## Ba3CaMg8 (space group R3m)
r2SCAN results
λ at the reflectance dip: 480 nm
reflectance at the dip: 51 %

## barium hexafluoronickelate(IV) (BaNiF6) (space group No. 166), electrons
r2SCAN+U+SOC results
Seebeck coefficient α for a doping density of 1e+18/cm³ at 300 K: -818 uV/K
Seebeck coefficient α for a doping density of 1e+19/cm³ at 300 K: -619 uV/K
Seebeck coefficient α for a doping density of 1e+20/cm³ at 300 K: -421 uV/K
Seebeck coefficient α for a doping density of 1e+21/cm³ at 300 K: -227 uV/K

## RbKCa2Sb2 (space group No. 99), Ba substitutional on Rb, 1 in 4
r2SCAN results
remark: doubtful: the moment doesn't fit the electron count, so bands are partly filled on this k-mesh
calculated largest spacing between adjacent energy levels near the Fermi level: 1.702 eV
calculated HOMO-LUMO energy gap ΔEHL: 0.000 eV

## Tl2SnSeS (space group No. 11)
r2SCAN+rVV10 shifted to the HSE06 gap results
calculated E_onset − Eg: 0.13 eV
lowest photon energy with direct absorption coefficient α_dir ≥ 10 μm⁻¹: 1.61 eV
coefficient of direct absorption for 589 nm light: 24 per μm
theoretical maximum power conversion efficiency of a 0.5 μm thick solar cell from direct absorption: 21.9 %

## Nb4SiC3 (space group No. 194)
r2SCAN results
E_form: -0.61 eV/atom

## Ca2NiRuO6(001) slab (space group No. 12), a half-occupied layer of Ni termination above O, from the bulk band edges
r2SCAN results
surface ionization energy: 4.51 eV

## ZrNi5Al4 (space group No. 123)
PET-OMat-S (machine-learned potential) results
cell volume per atom: 12.8 Å³ per atom

## Hg2AsCl2 (space group No. 12)
r2SCAN+rVV10 and r2SCAN results
mean polar LO phonon energy: 15 meV